Computed values

PBEsol predicts that Si2BGe (C2/m) (remark: doubtful: a label or description may not fit the structure that was computed) has a unit cell volume of 142.0 Å³ and a number of atoms in the cell of 8.
r2SCAN gives ZnBa3N2O (P4/mmm) a unit cell volume (7 atoms) of 154.6 Å³.
revPBE+D3 predicts that rhombohedral Bi (R-3m) has a unit cell volume (hexagonal axes) of 202.9 Å³, a number of atoms in the cell of 6 and a volume per atom of 33.82 Å³.
r2SCAN gives KFeSe2 (C2/m) a unit cell volume (16 atoms) of 461.8 Å³.
r2SCAN predicts that Tl3Na (I4/mmm) has a unit cell volume (Z = 2) of 225.6 Å³.
r²SCAN+rVV10 gives H12O4HfTaF12 (P-1) a unit cell volume (30 atoms) of 299.1 Å³.
PBEsol gives ZnCd2S2Te (P3m1) a unit cell volume (Z = 1) of 154.7 Å³.
r²SCAN+rVV10 predicts that La5YS8 (I-4) has a unit cell volume of 647.6 Å³ and a number of atoms in the cell of 28.
optB86b-vdW predicts that titanium tetrafluoride (TiF4) (I4/mmm) has a unit cell volume (10 atoms) of 123.8 Å³.
rVV10 predicts that Al2In4PSb5 (P3m1) has a unit cell volume of 394.4 Å³, a number of atoms in the cell of 12 and a volume per atom of 32.86 Å³.
PBEsol predicts that CuNi6Ti5 (Immm) has a unit cell volume (24 atoms) of 306.9 Å³ and a volume per atom of 12.79 Å³.
r2SCAN gives Pd2Li7As3 (P3m1) a unit cell volume (Z = 1) of 166.8 Å³.
PET-MAD-S 1.6 (machine-learned potential) gives sodium tetraselenophosphate (Na3PSe4) (Pmn2_1) a unit cell volume of 476.8 Å³ and a number of atoms in the cell of 16.
HSE06 gives LiCrSi2O6 (C2/c) a unit cell volume of 408.4 Å³ and a number of atoms in the cell of 40.
r2SCAN predicts that In2B2NAs3 (Amm2) has a unit cell volume (16 atoms) of 289.6 Å³ and a volume per atom of 18.10 Å³.
r2SCAN predicts that Zr6TiNb (I4/mmm) has a unit cell volume (Z = 2) of 351.0 Å³ and a volume per atom of 21.94 Å³.
MACE-MPA-0 (machine-learned potential) predicts that Ga2Al3P5 (Imm2) has a unit cell volume of 415.8 Å³ and a number of formula units Z of 2.
LAK gives ZrRuNiSi2 (I-4m2) a unit cell volume of 148.1 Å³ and a number of atoms in the cell of 10.
PET-OMat-S (machine-learned potential) gives BaRhIrSn2 (I-4m2) a unit cell volume (Z = 2) of 247.4 Å³.
MACE-MPA-0 (machine-learned potential) predicts that ZnHgCd2Se4 (Pmm2) has a unit cell volume (8 atoms) of 229.1 Å³ and a volume per atom of 28.64 Å³.
PBE gives Al5InN6 (P31m) a unit cell volume (12 atoms) of 136.8 Å³.
HSE06+D3(BJ) gives Te2BiAsCl2 (Cm) a unit cell volume (Z = 4) of 683.8 Å³.
optB88-vdW gives Hf3N4 (Fd-3m) a unit cell volume (56 atoms) of 733.7 Å³ and a volume per atom of 13.10 Å³.
r²SCAN+rVV10 predicts that (CNCl)4(CCl4) (I-4) has a unit cell volume (34 atoms) of 768.7 Å³ and a volume per atom of 22.61 Å³.
PET-OMAD-S (machine-learned potential) gives TiBaLi2O4 (I-42m) a unit cell volume (Z = 2) of 209.0 Å³.
r2SCAN gives NiAs-type nickel(II) sulfide a unit cell volume (Z = 2) of 52.60 Å³.
PBEsol predicts that MoNbN2 (P-6m2) has a unit cell volume (Z = 1) of 40.38 Å³.
r2SCAN gives SrPd2In (Pmma) a unit cell volume of 182.7 Å³ and a number of atoms in the cell of 8.
vdW-DF3-opt2 gives rock-salt SnTe (Fm-3m) a unit cell volume of 257.1 Å³ and a number of formula units Z of 4.
rSCAN gives CsZnAs (P-6m2) a unit cell volume of 91.91 Å³ and a number of formula units Z of 1.
MACE-MPA-0+D3(BJ) (machine-learned potential) gives WMo3S8 (Imm2) a unit cell volume (24 atoms) of 428.6 Å³.
PBE gives BaMgTiS4 (I-4) a unit cell volume (Z = 2) of 385.1 Å³ and a volume per atom of 27.51 Å³.